Simulation summary

NiMnF4 (#13) (transition: Curie) was studied in r2SCAN+U fit to orders, Monte Carlo, where its Curie temperature by the fit to orders equals 78 K.
RaNiMn2O6 (#8) (transition: Curie) was studied in r2SCAN+U fit to orders, Monte Carlo, where its Curie temperature by the fit to orders equals 43 K.